[MACE-MPA-0 (machine-learned potential)] Au2PdNiSb8 (I4/mmm, No. 139): C11 = 103.1 GPa, C12 = 58.26 GPa, C13 = 56.17 GPa, C33 = 92.28 GPa, C44 = -0.19 GPa